Calculated properties

CdScInO4 [Pnma] by r²SCAN with independent particles and HSE06's gap => ν$_{d}$ 24.2